Calculated properties

With r2SCAN, we obtain for monoclinic ZrLi2O3 (C2/c) a C46 of -27.9 GPa.